Calculated properties

Calculations on Ti6ON2 (P-31m) with r²SCAN yield a bulk elastic modulus of 193 GPa.
Calculations on the Ba-Sr-Cu compound Ba2Sr2Cu (P4/mmm) with r²SCAN yield an electron occupation of the 5p subshell per barium atom of 6.0, an occupied Ba 5p band centre relative to E_F of -14.69 eV, an electron occupation of the 3d subshell per copper atom of 9.9 and an occupied Cu 3d band centre relative to E_F of -2.98 eV.
Calculations on the thallium manganese zirconium selenide Tl2MnZr2Se6 (C2/m) with r2SCAN+rVV10 shifted to the HSE06 gap yield a calculated offset of the absorption onset above the band gap of 0.34 eV, a threshold energy for direct absorption of 10 per micrometer of 1.87 eV, a direct absorption coefficient at 589 nm of 21 per μm and a theoretical maximum power conversion efficiency of a 0.5 μm thick solar cell from direct absorption of 23.3 %.
With r²SCAN, we obtain for Sc7Si2Te2 (Imm2) a magnetization M of 0.00 Bohr magnetons per atom.
With r²SCAN, we obtain for neutral Vac_Ru in titanium ruthenium oxide TiRu7O16 (Immm) (4j, frac. coords. 0.5 0 0.37, μ_Ru at the Ru-rich limit) an E_form of 3.27 eV.
With r²SCAN, we obtain for the Sc-Cu-Au compound Sc5Cu4Au (P4/mmm) a second-order elastic constant C11 of 146 GPa, a second-order elastic constant C12 of 74.1 GPa, a second-order elastic constant C13 of 78.0 GPa, a second-order elastic constant C33 of 145 GPa, a second-order elastic constant C44 of 53.3 GPa and a second-order elastic constant C66 of 52.3 GPa.
With PBEsol+DMFT, we obtain for V6TeSe (Pm-3) a highest long-lived on-site d-electron moment in the paramagnetic (PM) phase of 0.151 μ_B, a largest instantaneous d-shell moment m_inst of 1.885 μ_B and a quasiparticle mass enhancement of 1.267.
Calculations on interstitial H in delafossite CuAlO2 (R-3m) (in the growth that favours it most) with r2SCAN with HSE06 band edges yield an E_form at the VBM (q = 0) of 1.84 eV and an E_form at the VBM (q = -1) of 4.30 eV.
With r²SCAN, we obtain for Y3Pd7 (C2/m) a mean Bader basin volume V_Bader of Y of 13.7 Å^3 and a mean Bader basin volume V_Bader of Pd of 19.9 Å^3.
With r2SCAN+rVV10, we obtain for glassy 61.5HfO2–28.6SiO2–9.9La2O3 (mol%) (remark: a learned potential made the glass) an optical relative permittivity ε_opt of 3.74 and an ε_static of 16.0.
Calculations on C2H7ClN4O4Te (P-1) with rVV10 (remark: doubtful) yield an orientationally averaged effective hole mass (harmonic average) of 7.654 m0.
With r²SCAN, we obtain for LiPaAsN (P4/nmm) a ΔE_hull of 0.0 meV per atom, a cohesive energy (E_coh) of 5.42 eV/atom, a density of 8.18 g cm⁻³ and an energy of formation including the spin-orbit interaction of -1.531 eV/atom.
With r²SCAN, we obtain for the magnesium zinc oxide MgZnO2 (Cmmm) a longest Zn bond length in the first coordination shell of 2.010 Å.
Calculations on BaCdAsF (P4/nmm) with GGA-PBEsol yield a formation energy of -1.86 eV/atom.
Calculations on Ba3In2GeSi (Imm2) with r²SCAN yield an ε_2^inter(3 eV) of 12 and an ε_2^inter(5 eV) of 5.4.
Calculations on PaTcPO (P4/nmm) with r²SCAN yield an ε_2^inter(3 eV) of 8.9 and an ε_2^inter(5 eV) of 6.9.
With r²SCAN, we obtain for NaAl(CO3)(OH)2 (Imma) (at 300 K) a third-order force as a percentage of the second-order force for classical thermal displacements of 14, a 4ph percentage of the scattering rate of heat-carrying modes of 15 and a percent of lattice heat conduction due to interband phonon tunneling of 9.
With r²SCAN, we obtain for the Ba-Sr-Ca-Pd compound BaSrCa2Pd (P4/mmm) a bare conduction-electron plasma energy E_p of 2.85 eV, a minimum principal-axis bare plasma energy ħω_p,min of 2.73 eV, a plasmonic quality factor −ε_1/ε_2 at 633 nm of 0.56, a solar absorptivity of the opaque material of 43 % and a luminous transmittance T_lum for a 10 nm thin film of 48 %.
Calculations on YB12 (Fm-3m) (on the lattice of UB12) with PBEsol+SOC yield a near-Fermi-level density of states (DOS, window half-width ≈ 0.4 eV) of 0.074 states/eV per atom.
Calculations on the lanthanum rhodium germanide La2Rh3Ge5 (Ibam) with r²SCAN yield an inverse volume compressibility of 125 GPa.
Calculations on S_Se (next to 4 Zn) in CdZn2Se2Te (Cm) (1 in every 12 substituted) with GGA-PBEsol yield a calculated width of the largest electronic gap close to E_F of 0.776 eV and a calculated E_gap (HOMO-LUMO) of 0.776 eV.
Calculations on La2CuNiRu2Ge4 (C222) with HSE yield a bulk elastic modulus of 116 GPa.
With r2SCAN+rVV10, we obtain for amorphous Ti83Al17 oxide (remark: a learned potential made the glass) a Cahill-Pohl minimum thermal conductivity at 300 K of 1.3 W m⁻¹ K⁻¹, a high-temperature k_min from the Cahill model of 1.6 W m⁻¹ K⁻¹, a v_L of 6.90 km/s and a shear-wave velocity V_S of 3.68 km/s.
With r²SCAN, we obtain for bismuth zinc titanate (Amm2) (remark: has imaginary modes) a lowest phonon frequency ω_min (imaginary shown as negative) of -98 cm^-1, a high-frequency edge of the phonon DOS of 788 cm^-1 and a highest zone-centre LO frequency of 723 cm^-1.